formula; space group; system; method; theoretical energy band gap [eV]
BaBe5P4; I-4m2; -; hybrid DFT (HSE06); 0.50
AgAu₂TeSe₃I; Cm; +1.5% uniaxial strain along [001]; hybrid DFT (HSE06); 1.47